Simulation summary

compound & symmetry & method & result \\
\hline
AuMoPd$_2$ & P4/mmm, tetragonal & r²SCAN & Im ε$_{inter}$ at ħω = 0.5 eV 80; Im ε$_{inter}$ at ħω = 0.75 eV 48; Im ε$_{inter}$ at ħω = 1 eV 39; Im ε$_{inter}$ at ħω = 1.25 eV 32; Im ε$_{inter}$ at ħω = 1.5 eV 29; Im ε$_{inter}$ at ħω = 2 eV 21 \\
Hf$_2$Rh$_3$ & C2/m, monoclinic & r²SCAN & Im ε$_{inter}$ at ħω = 3 eV 17; Im ε$_{inter}$ at ħω = 5 eV 14 \\
GePd$_2$Sr$_2$ & C2/c, monoclinic & r²SCAN & Im ε$_{inter}$ at ħω = 3 eV 7.1; Im ε$_{inter}$ at ħω = 5 eV 5.7 \\
AlGeHf$_4$N$_2$ & P$\bar{6}$m2, hexagonal & r²SCAN & Im ε$_{inter}$ at ħω = 0.5 eV 48; Im ε$_{inter}$ at ħω = 0.75 eV 48; Im ε$_{inter}$ at ħω = 1 eV 34; Im ε$_{inter}$ at ħω = 1.25 eV 27; Im ε$_{inter}$ at ħω = 1.5 eV 24; Im ε$_{inter}$ at ħω = 2 eV 16 \\
O$_{12}$PaRb$_2$Te$_3$ & R$\bar{3}$m, rhombohedral & r²SCAN & Im ε$_{inter}$ at ħω = 0.5 eV 0.00; Im ε$_{inter}$ at ħω = 0.75 eV 0.00; Im ε$_{inter}$ at ħω = 1 eV 0.00; Im ε$_{inter}$ at ħω = 1.25 eV 0.01; Im ε$_{inter}$ at ħω = 1.5 eV 0.05; Im ε$_{inter}$ at ħω = 2 eV 0.24 \\
SrScHfPt2 & I-4m2 & r²SCAN & Im ε$_{inter}$ at ħω = 3 eV 6.9; Im ε$_{inter}$ at ħω = 5 eV 7.4 \\
BiPd$_8$ & I4/mmm, tetragonal & r²SCAN & Im ε$_{inter}$ at ħω = 0.5 eV 114; Im ε$_{inter}$ at ħω = 0.75 eV 80; Im ε$_{inter}$ at ħω = 1 eV 53; Im ε$_{inter}$ at ħω = 1.25 eV 35; Im ε$_{inter}$ at ħω = 1.5 eV 29; Im ε$_{inter}$ at ħω = 2 eV 19 \\
Pt$_5$RhY$_6$ & Immm, orthorhombic & r²SCAN & Im ε$_{inter}$ at ħω = 3 eV 5.1; Im ε$_{inter}$ at ħω = 5 eV 13 \\
Hf2PdSi2 & Immm & r²SCAN & Im ε$_{inter}$ at ħω = 3 eV 12; Im ε$_{inter}$ at ħω = 5 eV 9.8 \\
Co3NiAlGe3 & R3 & r²SCAN & Im ε$_{inter}$ at ħω = 0.5 eV 41; Im ε$_{inter}$ at ħω = 0.75 eV 41; Im ε$_{inter}$ at ħω = 1 eV 25; Im ε$_{inter}$ at ħω = 1.25 eV 18; Im ε$_{inter}$ at ħω = 1.5 eV 24; Im ε$_{inter}$ at ħω = 2 eV 25 \\
CaLa2Ni2 & P4/mbm & r²SCAN & Im ε$_{inter}$ at ħω = 0.5 eV 65; Im ε$_{inter}$ at ħω = 0.75 eV 52; Im ε$_{inter}$ at ħω = 1 eV 36; Im ε$_{inter}$ at ħω = 1.25 eV 29; Im ε$_{inter}$ at ħω = 1.5 eV 23; Im ε$_{inter}$ at ħω = 2 eV 21 \\
Cu2Ag5Au5 & C2/m & r²SCAN & Im ε$_{inter}$ at ħω = 0.5 eV 101; Im ε$_{inter}$ at ħω = 0.75 eV 29; Im ε$_{inter}$ at ħω = 1 eV 12; Im ε$_{inter}$ at ħω = 1.25 eV 5.8; Im ε$_{inter}$ at ħω = 1.5 eV 3.3; Im ε$_{inter}$ at ħω = 2 eV 2.3 \\
Ag$_2$BaIn$_{10}$ & Fmmm, orthorhombic & r²SCAN & Im ε$_{inter}$ at ħω = 3 eV 8.8; Im ε$_{inter}$ at ħω = 5 eV 2.2 \\
Au$_4$Ba$_3$Bi$_4$ & Immm, orthorhombic & r2SCAN+rVV10 & Im ε$_{inter}$ at ħω = 3 eV 9.6; Im ε$_{inter}$ at ħω = 5 eV 7.0 \\
CaPd$_4$Sn$_6$ & I$\bar{4}$2m, tetragonal & r²SCAN & Im ε$_{inter}$ at ħω = 3 eV 13; Im ε$_{inter}$ at ħω = 5 eV 6.7 \\
Hf2Si & I4/mcm & r²SCAN & Im ε$_{inter}$ at ħω = 0.5 eV 50; Im ε$_{inter}$ at ħω = 0.75 eV 29; Im ε$_{inter}$ at ħω = 1 eV 24; Im ε$_{inter}$ at ħω = 1.25 eV 21; Im ε$_{inter}$ at ħω = 1.5 eV 22; Im ε$_{inter}$ at ħω = 2 eV 17 \\
hcp Ni & P63/mmc & r²SCAN & Im ε$_{inter}$ at ħω = 0.5 eV 39; Im ε$_{inter}$ at ħω = 0.75 eV 29; Im ε$_{inter}$ at ħω = 1 eV 30; Im ε$_{inter}$ at ħω = 1.25 eV 43; Im ε$_{inter}$ at ħω = 1.5 eV 35; Im ε$_{inter}$ at ħω = 2 eV 20 \\
Ga$_2$Sc$_2$Zn$_3$ & C2/m, monoclinic & r²SCAN & Im ε$_{inter}$ at ħω = 3 eV 16; Im ε$_{inter}$ at ħω = 5 eV 11 \\
Ca2Ni4PtGe3 & P-4m2 & r²SCAN & Im ε$_{inter}$ at ħω = 0.5 eV 48; Im ε$_{inter}$ at ħω = 0.75 eV 33; Im ε$_{inter}$ at ħω = 1 eV 23; Im ε$_{inter}$ at ħω = 1.25 eV 25; Im ε$_{inter}$ at ħω = 1.5 eV 21; Im ε$_{inter}$ at ħω = 2 eV 13 \\
CrFe$_2$V$_5$ & I4/mmm, tetragonal & r²SCAN & Im ε$_{inter}$ at ħω = 3 eV 25; Im ε$_{inter}$ at ħω = 5 eV 9.5 \\
C$_2$InNb$_4$O & P$\bar{6}$m2, hexagonal & r²SCAN & Im ε$_{inter}$ at ħω = 3 eV 13; Im ε$_{inter}$ at ħω = 5 eV 11 \\
La$_2$MgRhSr & P4/mmm, tetragonal & r²SCAN & Im ε$_{inter}$ at ħω = 0.5 eV 49; Im ε$_{inter}$ at ħω = 0.75 eV 40; Im ε$_{inter}$ at ħω = 1 eV 32; Im ε$_{inter}$ at ħω = 1.25 eV 22; Im ε$_{inter}$ at ħω = 1.5 eV 18; Im ε$_{inter}$ at ħω = 2 eV 14 \\
Ho$_5$Tl$_3$ & I4/mcm, tetragonal & r²SCAN & Im ε$_{inter}$ at ħω = 0.5 eV 57; Im ε$_{inter}$ at ħω = 0.75 eV 44; Im ε$_{inter}$ at ħω = 1 eV 39; Im ε$_{inter}$ at ħω = 1.25 eV 32; Im ε$_{inter}$ at ħω = 1.5 eV 24; Im ε$_{inter}$ at ħω = 2 eV 11 \\
Pd$_2$PtSn & F$\bar{4}$3m, cubic & r²SCAN & Im ε$_{inter}$ at ħω = 3 eV 8.3; Im ε$_{inter}$ at ħω = 5 eV 7.8 \\
Np2Sb & P63/mmc & r²SCAN & Im ε$_{inter}$ at ħω = 3 eV 19; Im ε$_{inter}$ at ħω = 5 eV 15 \\
Ge$_2$IrSe$_2$Te$_2$ & C2/m, monoclinic & r2SCAN+rVV10 & Im ε$_{inter}$ at ħω = 0.5 eV 28; Im ε$_{inter}$ at ħω = 0.75 eV 17; Im ε$_{inter}$ at ħω = 1 eV 12; Im ε$_{inter}$ at ħω = 1.25 eV 4.5; Im ε$_{inter}$ at ħω = 1.5 eV 3.5; Im ε$_{inter}$ at ħω = 2 eV 12 \\
Ca4RhCuZn2 & P-6m2 & r2SCAN+rVV10 & Im ε$_{inter}$ at ħω = 0.5 eV 66; Im ε$_{inter}$ at ħω = 0.75 eV 24; Im ε$_{inter}$ at ħω = 1 eV 14; Im ε$_{inter}$ at ħω = 1.25 eV 14; Im ε$_{inter}$ at ħω = 1.5 eV 13; Im ε$_{inter}$ at ħω = 2 eV 7.8 \\
As$_2$Co$_2$Pr & I4/mmm, tetragonal & r²SCAN & Im ε$_{inter}$ at ħω = 0.5 eV 32; Im ε$_{inter}$ at ħω = 0.75 eV 31; Im ε$_{inter}$ at ħω = 1 eV 25; Im ε$_{inter}$ at ħω = 1.25 eV 21; Im ε$_{inter}$ at ħω = 1.5 eV 16; Im ε$_{inter}$ at ħω = 2 eV 14 \\
Ca$_3$InSn$_2$ & P4/mmm, tetragonal & r²SCAN & Im ε$_{inter}$ at ħω = 0.5 eV 43; Im ε$_{inter}$ at ħω = 0.75 eV 64; Im ε$_{inter}$ at ħω = 1 eV 35; Im ε$_{inter}$ at ħω = 1.25 eV 20; Im ε$_{inter}$ at ħω = 1.5 eV 13; Im ε$_{inter}$ at ħω = 2 eV 7.8 \\
NbRh$_4$Ti$_3$ & Pmma, orthorhombic & r²SCAN & Im ε$_{inter}$ at ħω = 0.5 eV 93; Im ε$_{inter}$ at ħω = 0.75 eV 67; Im ε$_{inter}$ at ħω = 1 eV 44; Im ε$_{inter}$ at ħω = 1.25 eV 28; Im ε$_{inter}$ at ħω = 1.5 eV 28; Im ε$_{inter}$ at ħω = 2 eV 23 \\
MgHfFe4 & F-43m & r²SCAN & Im ε$_{inter}$ at ħω = 0.5 eV 68; Im ε$_{inter}$ at ħω = 0.75 eV 78; Im ε$_{inter}$ at ħω = 1 eV 43; Im ε$_{inter}$ at ħω = 1.25 eV 35; Im ε$_{inter}$ at ħω = 1.5 eV 29; Im ε$_{inter}$ at ħω = 2 eV 20 \\
Al$_3$Ir$_4$Zn & Pmmm, orthorhombic & r²SCAN & Im ε$_{inter}$ at ħω = 0.5 eV 26; Im ε$_{inter}$ at ħω = 0.75 eV 19; Im ε$_{inter}$ at ħω = 1 eV 13; Im ε$_{inter}$ at ħω = 1.25 eV 13; Im ε$_{inter}$ at ħω = 1.5 eV 16; Im ε$_{inter}$ at ħω = 2 eV 14 \\